r2SCAN+rVV10 predicts that Li2PbTeO6 (R3, no. 146) has a net magnetic moment of 0.00 μB per formula unit.

r²SCAN gives NaAc2PtO6 (P2_1/c, no. 14) a net moment m per formula unit of 1.0 μ_B.

r2SCANh gives Cs2GeIF5 (R32, no. 155) a net moment m per formula unit of 0.00 μ_B.

r²SCAN predicts that HoMn3N3 (Cm, no. 8) (remark: 4f moments left out) has a net moment of 0.00 μB/formula unit.

r2SCAN+U predicts that ErCuO2 (P2/c) (remark: 4f moments left out) has a total magnetic moment per formula unit of 0.00 μB.

GGA-PBE gives TbPtGe (Imm2, no. 44) (remark: 4f moments left out) a total spin moment per formula unit of 0.00 μB.

r2SCAN+rVV10 predicts that Y2Ir3Si (R-3m, no. 166) has a net moment m per formula unit of 0.00 μ_B.

r²SCAN gives La3BiCu2O8 (Amm2) a net moment m per formula unit of 0.00 μ_B.